{"compound": "Pd5Se4", "space_group": "P2_1/c, no. 14", "system": "(10-3) surface plane", "method": "r2SCAN", "γ_surf [J/m^2]": 0.58}
{"compound": "NiAu2F8", "space_group": "P2_1/c, no. 14", "method": "r2SCAN+U", "lattice vibrational free energy at 50 K [meV atom⁻¹]": 52, "lattice vibrational free energy at 100 K [meV atom⁻¹]": 49, "lattice vibrational free energy at 200 K [meV atom⁻¹]": 35, "lattice vibrational free energy at 298 K [meV atom⁻¹]": 11, "lattice vibrational free energy at 600 K [meV atom⁻¹]": -98, "lattice vibrational free energy at 1000 K [meV atom⁻¹]": -300}